With r2SCAN+U, we obtain for ZnVF6 (P-1) (remark: the magnetic order is undecided) a net magnetic moment per f.u. of 1.00 μB.

Calculations on CaCo2B2 (I4/mmm) with r2SCAN meta-GGA yield a total spin moment of 0.00 μB/formula unit.

With HSE12s, we obtain for BaNiO3 (Pm-3m) a total magnetic moment of 0.00 μB/formula unit.

With r2SCAN meta-GGA, we obtain for Mg7Ga (P-6m2) a total spin moment of 0.00 μB per formula unit.

With r2SCAN meta-GGA, we obtain for Bi12ZnO20 (I23) (remark: the magnetic order is undecided) a net magnetic moment per f.u. of 1.55 μB.

With r2SCAN+rVV10, we obtain for RbMgAlF6 (Imma) a total magnetic moment per formula unit of 0.00 μB.

With r2SCAN+rVV10, we obtain for CuNiCoSnS4 (I-4) (remark: the magnetic order is undecided) a total spin moment of 0.00 μB per formula unit.

With r2SCAN meta-GGA, we obtain for Cu4GaP10 (R3m) a magnetic moment of 0.00 μB/formula unit.

Calculations on VFePt2 (Pmmn) with r2SCAN meta-GGA yield a magnetic moment of 1.59 μB/formula unit.

With r2SCAN+rVV10, we obtain for K2TlP7 (Cc) a net magnetic moment of 0.00 μB per formula unit.

With r2SCANh, we obtain for spinel ZnCr2O4 (remark: not the ground state) a net moment per formula unit of 6.00 μB.

With DFT (PBEsol), we obtain for FePdNi (Imm2) a net magnetic moment of 3.74 μB per formula unit.

Calculations on GaTi8N4 (I4/m) with r2SCAN meta-GGA yield a total spin moment per formula unit of 0.00 μB.

Calculations on Hf2NbC3 (Immm) with r2SCAN meta-GGA yield a net magnetic moment per f.u. of 0.00 μB.

Calculations on FeSe (Cmme) with DFT-LDA yield a total spin moment of 0.00 μB per formula unit.

Calculations on Ce2ZrS5 (Pnma) with r2SCAN meta-GGA yield a magnetic moment of 2.0 μB/formula unit.